DFT results

* 1T-hafnium disulphide in P-3m1, freestanding sheet, 5 layers: PET-OMAD-S+D3(BJ) (machine-learned potential) cleavage energy 0.70 J/m²
* trigonal ZrAsBr in P3m1, freestanding sheet, 2 layers: optB88-vdW cleavage energy 0.38 J/m²
* 2H beta-gallium(II) selenide, freestanding sheet, 4 layers: PET-OMAD-S+D3(BJ) (machine-learned potential) cleavage energy 0.49 J/m²
* NaBiAsBr in R3m, sheet, 2 layers: PBE+D3(BJ) cleavage energy 1.39 J/m²